First-principles data

Task: estimate the r²SCAN result for LaAcO2Te (space group P4/mmm).
Answer: net magnetic moment 0.00 μB/formula unit

Task: estimate the r2SCAN+rVV10 result for C20Sb3O2F5 (space group P1).
Answer: magnetic moment 0.00 μB per formula unit

Q: What does r²SCAN give for intermetallic LiMgPt3Zn (space group P4mm)?
A: The total spin moment is 0.00 μB/formula unit.

Task: estimate the r2SCAN+rVV10 result for HgZnGa3As3Se2 (space group P1).
Answer: net magnetic moment 0.00 μB per formula unit

Q: What does r²SCAN give for intermetallic Sc2CoCuSn2 (space group P3m1)?
A: The total magnetic moment is 0.00 μB per formula unit.

Task: estimate the r²SCAN result for the neodymium copper germanide NdCuGe (space group P6_3/mmc) (remark: 4f moments left out).
Answer: net moment 0.00 μB/formula unit

Task: estimate the r²SCAN result for intermetallic MnNiIrAl (space group F-43m).
Answer: net moment 4.99 μB per formula unit

Task: estimate the GGA-PBEsol result for Th2NbB6C3 (space group P6/mmm).
Answer: net magnetic moment per formula unit 0.00 μB

Task: estimate the r²SCAN result for intermetallic YZrPt4 (space group Amm2).
Answer: magnetic moment 0.00 μB/formula unit

Q: What does WC give for LuVNO (space group P4/mmm)?
A: The total spin moment per formula unit is 0.00 μB.

Task: estimate the r²SCAN result for intermetallic Ta3TiMn8In4 (space group Pm-3m) (remark: doubtful; another spin order may be lower).
Answer: net magnetic moment per formula unit 22.08 μB

Task: estimate the r²SCAN result for RuSiO4 (space group I4_1md).
Answer: total spin moment 0.00 μB per formula unit

Q: What does HSE give for MnPd5 (space group Cmmm)?
A: The net moment is 6.04 μB/formula unit.

Q: What does HSEsol give for intermetallic CsCaBi (space group Pnma)?
A: The total magnetic moment is 0.00 μB per formula unit.

Q: What does r²SCAN give for intermetallic BaTl2 (space group P6_3/mmc)?
A: The magnetic moment per formula unit is 0.00 μB.

Q: What does r²SCAN give for AlSi28C3 (space group I-43m)?
A: The magnetic moment is 0.00 μB per formula unit.